Within r2SCAN, Mg8ZnIn2 (space group Immm) is found to have a second-order elastic constant C$_{11}$ of 79.2 GPa, a second-order elastic constant C$_{12}$ of 31.7 GPa, a second-order elastic constant C$_{13}$ of 20.1 GPa, a second-order elastic constant C$_{22}$ of 62.7 GPa, a second-order elastic constant C$_{23}$ of 41.6 GPa and a second-order elastic constant C$_{33}$ of 67.8 GPa.
Within r2SCAN, La$_2$Nb$_2$N$_5$ (space group C2/m, #12) is found to have a second-order elastic constant C$_{11}$ of 272 GPa, a second-order elastic constant C$_{12}$ of 128 GPa, a second-order elastic constant C$_{13}$ of 61.2 GPa, a second-order elastic constant C$_{22}$ of 369 GPa, a second-order elastic constant C$_{23}$ of 129 GPa and a second-order elastic constant C$_{33}$ of 146 GPa.